At the LDA+U level, Sr2NiTaO6 in Fm-3m (no spin) (remark: doubtful: it includes the strain energy of another functional's geometry) shows a total energy relative to the FM-initialised calculation of 1035 meV per Ni atom.